Calculated properties

Formula  Symmetry  Functional  Result
Co12 P7 Sr2  P-6  r²SCAN  calculated band gap 0.0 eV
B2 Ba2 Mg1 O6  R-3m  r²SCAN  formation energy per atom -3.0 eV/atom